{"formula": "SrSe(100)/KLaO₂(0001)", "xc": "r2SCAN+rVV10 with HSE06 band edges", "VBO (SrSe relative to KLaO₂) [eV]": -1.94, "CBO (SrSe relative to KLaO₂) [eV]": -4.13}
{"formula": "GaAs(111)B/TlBiTe₂(0001)", "xc": "r2SCAN+rVV10 with HSE06 band edges", "VBO (GaAs relative to TlBiTe₂) [eV]": 0.245, "CBO (GaAs relative to TlBiTe₂) [eV]": 1.35}